DFT results

Ti6In2O in C2/m was studied in DFT (PBEsol), where its formation energy per atom equals -0.8 eV/atom.
BaSr2PtO6 in P21/c was studied in r2SCAN meta-GGA, where its magnetic moment equals 0.2 μB per atom.
CaCu2O3 in Pmmn (+3% uniaxial strain along [100], other dimensions held) was studied in HSE06 hybrid DFT, where its electronic density of states near the Fermi level (within about 0.4 eV) equals 0.208 states/eV per atom, its E_strain equals 7.174 meV atom⁻¹ and its uniaxial stress (tension positive) equals 5.918 GPa.
Experimentally, TlSbS2 (P-1) has a static permittivity of 11.891 (300 K). Within r2SCAN+D3, weissbergite (TlSbS2) is found to have an ε_s of 48.